Simulation summary

Ni2Ga3 on InGaAs2(001) / r²SCAN / interfacial energy 1.29 J/m^2
PdCu3/diamond(111) interface / r²SCAN / interfacial energy 3.81 J/m^2
Y5Si3 on Si(001), with segregated Pd / r²SCAN / interfacial energy -0.04 J/m^2
TiSb2 on 4H-SiC(000-1) / r²SCAN / interfacial energy 1.80 J/m^2
NiP3/SiGe(110) interface / r²SCAN / interfacial energy 0.60 J/m^2
TaV2/GaN(0001) interface / r²SCAN / interfacial energy -0.18 J/m^2
PdSi on CdZnTe2(001) / r²SCAN / interfacial energy 0.44 J/m^2
Pt/AlAs(110) interface / r²SCAN / interfacial energy -1.78 J/m^2
V2AlC/4H-SiC(0001) interface / r²SCAN / interfacial energy 0.42 J/m^2